DFT results

AgCuAl2Te2Se2 [C2] | r2SCAN+rVV10 | cell volume 409.8 Å³ | number of formula units Z 2
NaTaF6 [Fm-3m] | r2SCAN meta-GGA | cell volume 582.7 Å³ | number of atoms in the cell 32 | volume per atom 18.21 Å³